Computed values

LDA run on Hf4BC3 in Pm-3m finished: ΔEf = -0.9 eV per atom
r2SCAN+D3(BJ) run on BiSb3P4O4 in P1 finished: ΔEf = -0.8 eV per atom
r2SCAN+U run on WBi3O7 in C2 finished: ΔEf = -1.6 eV per atom
SevenNet-0 (machine-learned potential) run on Al3SbAs2 in P-3m1, P-3m1 ordered phase, 17% dissimilar pairs finished: ΔEf = -0.2 eV per atom
r²SCAN run on Y3P2S in Immm finished: ΔEf = -2.1 eV per atom
HSE06 run on InSc2YC in P4/mmm (remark: doubtful: it includes the strain energy of another functional's geometry) finished: ΔEf = -0.8 eV per atom
GGA-PBEsol run on InBa2SbP in P21/m finished: ΔEf = -0.8 eV per atom
r²SCAN run on Sr2AuGa3Al4 in P-4m2 finished: ΔEf = -0.5 eV per atom